DFT results

CsCu<sub>2</sub>AtCl<sub>2</sub> (P2<sub>1</sub>/m) was studied in r2SCAN+rVV10, where its energy above hull equals 0.0 meV/atom, its density equals 5.33 g/cm³ and its formation energy with spin-orbit coupling equals -0.989 eV/atom. Within r2SCAN+U, ZnCr<sub>2</sub>SnO<sub>6</sub> (R3) is found to have an energy above hull of 104 meV/atom, a density of 6.08 g/cm³ and a formation energy with spin-orbit coupling of -2.066 eV/atom. Within r2SCAN meta-GGA, BaAgSeF (P4/nmm) is found to have an energy above hull of 0.0 meV/atom, a cohesive energy of 4.36 eV/atom and a density of 6.33 g/cm³. Sr<sub>2</sub>La<sub>2</sub>Cr<sub>3</sub>MoO<sub>12</sub> (C2/m) was studied in r2SCAN+U, where its energy above hull equals 6 meV/atom and its density equals 6.25 g/cm³. Ga2PoS4 (I4/m) was studied in r2SCAN meta-GGA, where its energy above hull equals 0.0 meV/atom, its cohesive energy equals 3.42 eV/atom, its density equals 4.55 g/cm³ and its formation energy with spin-orbit coupling equals -0.625 eV/atom. Within r2SCAN+rVV10, FrBi2Cl7 (Cmmm) is found to have an energy above hull of 35 meV/atom, a density of 4.56 g/cm³ and a formation energy with spin-orbit coupling of -1.361 eV/atom. IBr4 (P1) was studied in r2SCAN+rVV10, where its energy above hull equals 24 meV/atom, its cohesive energy equals 1.49 eV/atom, its density equals 4.18 g/cm³ and its formation energy with spin-orbit coupling equals -0.012 eV/atom. Within r2SCAN+U, CsFeCr2O8 (C2/m) is found to have an energy above hull of 0.0 meV/atom and a density of 3.42 g/cm³.